DFT results

| crystal | space group | functional | volume of the conventional unit cell (Z = 2) [Å³] |
|---|---|---|---|
| tetragonal VTaSr2O6 | I4/m, tetragonal | r2SCAN+U | 249.0 |